orthorhombic ZnIn2SnO6 (Ibca) was studied in Slack's formula on r2SCAN's elastic constants, where its lattice thermal conductivity at 300 K by Slack's formula equals 2.4 W/(m K).